Simulation summary

DFT-PBEsol predicts that Y2Al in Pnma, No. 62 has a net magnetic moment of 0.00 μB/atom. DFT-r2SCAN predicts that ThBi2 in P4/nmm has a net magnetic moment of 0.00 μB/atom. DFT-PBEsol gives ZrVO3(PO4) in P-3, No. 147 a net magnetic moment of 0.00 μB/atom. DFT-PBE predicts that IrBe3 in Pm-3n has a net magnetic moment of 0.00 μB/atom. DFT-PBE gives KScSi2O6 in C2/c, No. 15 a net magnetic moment of 0.00 μB/atom. DFT-PBEsol gives Sc2Mg2HgCd3 in R3m, No. 160 a net magnetic moment of 0.00 μB/atom. DFT-PBE gives Sc3Hf in Pm-3m a net magnetic moment of 0.00 μB/atom. DFT-r2SCAN predicts that MoPd4 in I4/m, No. 87 has a net magnetic moment of 0.00 μB/atom.